At the an optimally tuned hybrid (PBE-based) level, monoclinic Rb6BaCa4Zr3O14 (space group C2/m) shows an optimally tuned short-range exact-exchange fraction of 26.2 % and a spread of the Wannier function used for tuning of 1.32 Å².

At the an optimally tuned hybrid (PBE-based) level, sulvanite (Cu3VS4) shows an optimally tuned short-range exact-exchange fraction of 21.2 % and a spread of the Wannier function used for tuning of 0.69 Å².

At the an optimally tuned hybrid (PBE-based) level, monoclinic In7GaO12 (space group C2/c) shows an optimally tuned short-range exact-exchange fraction of 22.2 % and a spread of the Wannier function used for tuning of 1.38 Å².